Computed values

With r2SCAN meta-GGA, we obtain for tetragonal V14MoAl in P4/mmm, no. 123 a cell volume of 216.3 Å³ and a number of formula units Z of 1.
With PET-OMAD-S (machine-learned potential), we obtain for orthorhombic PbSi5Ge6 in Pmm2, no. 25 a cell volume of 271.3 Å³ and a number of formula units Z of 1.
With DFT (PBEsol), we obtain for ZnSe a cell volume (8 atoms) of 179.2 Å³ and a volume per atom of 22.40 Å³.
With DFT-LDA, we obtain for Laves phase RbBi2 a cell volume of 824.2 Å³ and a number of formula units Z of 8.
With HSE06 hybrid DFT, we obtain for monoclinic AgCuSiS3 in Cc, no. 9 a cell volume of 468.5 Å³, a number of atoms in the cell of 24 and a volume per atom of 19.52 Å³.
Calculations on orthorhombic CaLa2PtAl3Ge2 in Amm2, no. 38 with r2SCAN meta-GGA yield a cell volume (Z = 2) of 395.2 Å³.
Calculations on Ta3NbO10 in Pm with DFT-LDA yield a cell volume of 188.6 Å³ and a number of atoms in the cell of 14.
With DFT (PBE), we obtain for ilmenite-type ZnTiO3 a cell volume (hexagonal axes) of 319.4 Å³, a number of formula units Z of 6 and a volume per atom of 10.65 Å³.
Calculations on orthorhombic NbGeW2Si2 in Amm2, no. 38 with PET-OMAD-S (machine-learned potential) yield a cell volume of 178.3 Å³ and a number of formula units Z of 2.
Calculations on B2AsN in R3m with r2SCAN+SOC yield a cell volume (hexagonal axes, 24 atoms) of 234.0 Å³ and a volume per atom of 9.748 Å³.
With PBE+U, we obtain for Co3V2O8 in R-3m a cell volume (hexagonal axes, 39 atoms) of 445.4 Å³.
Calculations on chalcopyrite MgSiP2 with HSE06 hybrid DFT yield a cell volume (Z = 4) of 332.8 Å³.